First-principles data

compound	symmetry	case	method	remark	result
PuIn3	Pm-3m	-	LDA	not the ground state	Debye temperature derived from elastic moduli 237.3 K
zirconium disulfide	R-3m	2D form, 5-layer slab	HSE06+D3	-	cleavage energy 0.24 J m⁻²
interface between Lu<sub>3</sub>Si<sub>5</sub> and Cd<sub>2</sub>SeTe (110)	-	-	r2SCAN	-	interface energy -0.219 J m⁻²
CuAl<sub>2</sub> (110)/BaAgSb (11-20) contact, lattice match 3	-	-	r2SCAN+rVV10 with HSE06 band edges	this method failed a lab check: a barrier's change between two metals on one substrate	n-type Schottky barrier height 0.433 eV; p-type Schottky barrier height -0.0783 eV
Mg-Hf-Pt-Zn compound MgHfPtZn	F-43m	-	BEEF-vdW	-	mean atomic volume 17.4 Å^3/atom
platinum aluminum oxide (PtAlO<sub>2</sub>)	P6<sub>3</sub>/mmc	-	r2SCAN	-	450 nm reflectance 32 %; 550 nm reflectance 28 %; 633 nm reflectance 40 %; 650 nm reflectance 42 %
beta-Ga2O3	C2/m	Al on Ga's site next to C on O's site	HSE06	Al_Ga–C_O(+4) has rearranged away from the named sites; Al_Ga–C_O(+2) has rearranged away from the named sites; the host may rearrange around Al_Ga–C_O(+2)	transition level (2+/4+) above E<sub>v</sub> 2.31 eV; transition level (2+/4+) below E<sub>c</sub> 1.87 eV
C13H18N4O3	C2/c	-	r2SCAN+rVV10	-	electron effective mass m<sub>n</sub>* (density of states) 5.1 m_e; effective density of states for electrons at room temperature 2.9e+20 per cm³; energy of the next conduction band above the lowest one 0.03 eV; effective mass (holes) 4.9 m_e; m*<sub>DOS</sub>,h 9.6 m_e; valence-band effective DOS at room temperature 7.5e+20 per cm³
V-Cu compound V<sub>3</sub>Cu<sub>2</sub>	I4/mmm	-	r2SCAN	-	⟨V<sub>Bader</sub>⟩(V) 12.2 Å3; ⟨V<sub>Bader</sub>⟩(Cu) 13.6 Å3
Ti-Cu-Sn compound Ti<sub>6</sub>CuSn<sub>2</sub>	P-62m	-	MACE-MPA-0 (machine-learned potential)	-	lowest ω<sub>opt</sub>(Γ) (< 0 if imaginary) 75.57 cm^-1
europium indium oxide (Eu<sub>3</sub>InO)	Pm-3m	(1 0 0) surface	r2SCAN	-	molecular NH<sub>3</sub> adsorption energy (DFT, r2SCAN) -0.56 eV
TiMnNi₂Pt₂Al₂	P4̄m2, tetragonal	-	r2SCAN	-	λ at the reflectance dip 650 nm; reflectance at the local minimum of the reflection spectrum 47 %
CaHSCl	P6<sub>3</sub>mc	lattice parameters set to SrHSCl values	DD-r2SCANH	-	calculated band gap E<sub>g</sub> 7.00 eV
Ru-Co-Al compound RuCo<sub>2</sub>Al<sub>3</sub>	P4/mmm	-	r2SCAN	-	heat of formation -0.60 eV/atom
W-Rh-Pt compound W<sub>3</sub>Rh<sub>2</sub>Pt	P3m1	-	SevenNet-l3i5 (machine-learned potential)	doubtful: the cell is unstable against strain in DFT	elastic stiffness constant C<sub>44</sub> 61.06 GPa; ν<sub>VRH</sub> 0.379; longitudinal sound speed in the polycrystalline material 4.623 km s⁻¹; isotropic aggregate V<sub>S</sub> 2.042 km s⁻¹; Debye temperature derived from elastic moduli 275.3 K
potassium bismuth selenide (KBiSe<sub>2</sub>)	R-3m	positive charge carriers (holes)	HSE06 + SOC	-	Seebeck coefficient α for a doping density of 1e+18/cm³ at 600 K 808 μV K⁻¹; Seebeck coefficient α for a doping density of 1e+19/cm³ at 600 K 610 μV K⁻¹; Seebeck coefficient α for a doping density of 1e+20/cm³ at 600 K 412 μV K⁻¹; Seebeck coefficient α for a doping density of 1e+21/cm³ at 600 K 213 μV K⁻¹